Computed values

* Cs5CuSbAs in R3m, No. 160: optPBE-vdW computed bandgap energy 0.76 eV
* Tl5At2F3 in C2/m, No. 12: r2SCAN+rVV10 shifted to the HSE06 gap long-wavelength refractive index 2.49, ion-clamped dielectric constant 6.20, refractive index at a wavelength of 589 nm 2.75, double refraction at long wavelengths 0.123, Δn at 589 nm 0.170, E_onset (direct absorption, α = 1/μm) 2.76 eV
* TeBr3 in Cm, No. 8: HSE06+D3 (remark: without LO-TO splitting) top zone-centre optical mode 238 cm-1
* GaIn2N3 in Imm2, No. 44: MS2 absorption edge at α = 10 μm⁻¹ 1.956 eV, optical reflectance for 589 nm light 21.13 %, refractive index at a wavelength of 589 nm 2.586, k (589 nm) 0.506, refractive index at a wavelength of 193 nm 2.160, k (193 nm) 1.323
* Ba2BiS3 in Immm: r2SCAN+rVV10 electric field gradient V_zz at Ba 6.23 ×10²¹ V/m², EFG asymmetry (Ba) 0.42, Ba quadrupolar coupling constant C_Q (absolute value) 35.6 MHz, highest NQR transition frequency for Ba 18.3 MHz, electric field gradient V_zz at Bi -62.8 ×10²¹ V/m², EFG asymmetry (Bi) 0.10
* CaEu2UN4 in I4/mmm: r²SCAN heat of formation -1.47 eV per atom
* Rb3Mg2PaSe6 in C2/m, No. 12: r2SCAN+rVV10 hole effective mass along the a axis 0.91 mₑ, b-axis hole effective mass 0.94 mₑ, out-of-plane hole effective mass (⊥ ab) 7.8 mₑ
* BiScO2(OH)2 in Cm, No. 8: r2SCAN+D4 incompressibility 82 GPa